Computed values

crystal, expt., functional, remark, result
tetragonal XeF2(101) deposited on rhombohedral InF3(01-12), -, r2SCAN+rVV10, -, ideal work of separation 0.47 J m-2; shortest interfacial contact distance 2.13 Å; interfacial dipole -0.51 eV
rock-salt KF(100) deposited on orthorhombic BaZnF4(110), -, r2SCAN+rVV10, -, ideal work of separation 0.565 J m-2; shortest interfacial contact distance 2.05 Å; interfacial dipole -1.78 eV
tetragonal PbTiO3(100) deposited on tetragonal InGaP2(100) [zincblende (110)], -, r2SCAN+rVV10, -, ideal work of separation 0.801 J m-2; shortest interfacial contact distance 2.20 Å; interfacial dipole -0.308 eV
rock-salt LiI(110) deposited on monoclinic As2Te3(201), -, r2SCAN+rVV10, -, ideal work of separation 0.196 J m-2; shortest interfacial contact distance 3.37 Å; interfacial dipole -0.0151 eV
rhombohedral KTbS2(10-14) deposited on cubic InP(110), -, r2SCAN+rVV10, -, ideal work of separation 0.651 J m-2; shortest interfacial contact distance 2.61 Å; interfacial dipole -1.47 eV
cubic IrP3(110) deposited on half-Heusler YNiSb(110), -, r2SCAN+rVV10, -, ideal work of separation 2.50 J m-2; shortest interfacial contact distance 2.13 Å; interfacial dipole 0.60 eV
Ni(111) in contact with X1 oxyorthosilicate-type La2SiO5(−101), -, r2SCAN+rVV10, this method failed a lab check: a work of adhesion's change between two substrates, ideal work of separation 1.18 J m-2; work of adhesion W_ad (at most 2γ_metal) 1.18 J m-2; θ_c 122 deg
D03 LaMg3(111) deposited on rhombohedral Al2O3(01-12), -, r2SCAN+rVV10, this method failed a lab check: work of separation, ideal work of separation 1.67 J m-2
Ni(111) in contact with TiO2(101) (rutile type), "Ni on TiO2: work of adhesion 1.76 J/m² (liquid metal, sessile drop)", r2SCAN+rVV10, this method failed a lab check: a work of adhesion's change between two substrates, ideal work of separation 1.41 J m-2; work of adhesion W_ad (at most 2γ_metal) 1.41 J m-2; θ_c 115 deg
I4/mcm CoSn2(110) on C2/m CuNbO3(021), -, r2SCAN+rVV10, this method failed a lab check: work of separation, ideal work of separation 0.78 J m-2
cubic VN(100) deposited on cubic ZrOS(100), -, r2SCAN+rVV10, this method failed a lab check: work of separation, ideal work of separation 1.73 J m-2
I-42m Cu2ZnGeSe4(001) on Cmcm BaZnOS(010), -, r2SCAN+rVV10, -, ideal work of separation 0.515 J m-2; shortest interfacial contact distance 2.31 Å; interfacial dipole 0.277 eV
orthorhombic Cu2GeTe3(101) deposited on hexagonal K3Bi(10-10), -, r2SCAN+rVV10, this method failed a lab check: work of separation, ideal work of separation 0.701 J m-2
cubic HfW2(110) deposited on zinc-blende AlSb(110), -, r2SCAN+rVV10, this method failed a lab check: work of separation, ideal work of separation 2.98 J m-2
"R-3m PdCoO2(0001) on Pm-3m Ti3AlC(111), fit 4", -, r2SCAN+rVV10, -, ideal work of separation 6.22 J m-2; shortest interfacial contact distance 2.29 Å; Φ(PdCoO2) − Φ(Ti3AlC) 0.0127 eV
"rhombohedral Ni3S2(21-31) deposited on tetragonal Ba4As2O(101), fit 2", -, r2SCAN+rVV10, this method failed a lab check: work of separation, ideal work of separation 1.06 J m-2
tetragonal LaOBr(001) deposited on tetragonal BaCu2O2(001), -, r2SCAN+rVV10, -, ideal work of separation 0.360 J m-2; shortest interfacial contact distance 2.44 Å; interfacial dipole 0.212 eV
bilayer ThTe2Br2, -, r2SCAN+rVV10, this method failed a lab check: work of separation, W_sep 0.231 J m-2
"I41/amd Sn(110) on P63mc AlN(0001)A, fit 2", -, r2SCAN+rVV10, this method failed a lab check: work of separation, ideal work of separation 1.93 J m-2
orthorhombic SiS2(110) deposited on hexagonal CdSe(10-10), -, r2SCAN+rVV10, -, ideal work of separation 0.148 J m-2; shortest interfacial contact distance 3.23 Å; interfacial dipole -0.216 eV
tetragonal HfO2(001) deposited on ferroelectric orthorhombic ZrO2(100), -, r2SCAN+rVV10, -, ideal work of separation 3.54 J m-2; shortest interfacial contact distance 2.14 Å; interfacial dipole 0.401 eV
monoclinic TaTe2(20-1) deposited on cubic K2Se(111), -, r2SCAN+rVV10, this method failed a lab check: work of separation, ideal work of separation 0.283 J m-2
rhombohedral In6WO12(0001) deposited on hexagonal GaS(0001), -, r2SCAN+rVV10, -, ideal work of separation 0.38 J m-2; shortest interfacial contact distance 3.00 Å; interfacial dipole 0.58 eV
"tetragonal NbPd3(001) deposited on tetragonal SnO2(100), fit 3", -, r2SCAN+rVV10, this method failed a lab check: work of separation, ideal work of separation 3.76 J m-2
CuPd(110) in contact with Al2O3(100) (β-gallia type), -, r2SCAN+rVV10, this method failed a lab check: a work of adhesion's change between two substrates, ideal work of separation 0.79 J m-2; work of adhesion W_ad (at most 2γ_metal) 0.79 J m-2; θ_c 126 deg
monoclinic Nb2Se(100) deposited on half-Heusler VFeSb(110), -, r2SCAN+rVV10, this method failed a lab check: work of separation, ideal work of separation 2.24 J m-2
orthorhombic Ag2SeO4(011) deposited on cubic InP(110), -, r2SCAN+rVV10, -, ideal work of separation 1.14 J m-2; shortest interfacial contact distance 2.18 Å; interfacial dipole 0.00 eV
F-43m InSb(110) on Pm-3m PbTiO3(110), -, r2SCAN+rVV10, -, ideal work of separation 0.58 J m-2; shortest interfacial contact distance 2.02 Å; interfacial dipole 0.83 eV
Fm-3m GeTe(110) on F-43m InP(110), -, r2SCAN+rVV10, -, ideal work of separation 0.83 J m-2; shortest interfacial contact distance 2.58 Å; interfacial dipole 0.16 eV
"fcc Cu(111) deposited on tetragonal HgCdTe2(112) [zincblende (110)], fit 4", -, r2SCAN+rVV10, this method failed a lab check: work of separation, ideal work of separation 1.24 J m-2
hexagonal Ho(10-10) deposited on chalcopyrite CaGeN2(100), -, r2SCAN+rVV10, this method failed a lab check: work of separation, ideal work of separation 3.86 J m-2
Pm-3m YbIn(110) on Pm-3m NbRh3(110), -, r2SCAN+rVV10, -, ideal work of separation 3.93 J m-2; shortest interfacial contact distance 2.62 Å; Φ(YbIn) − Φ(NbRh3) -0.401 eV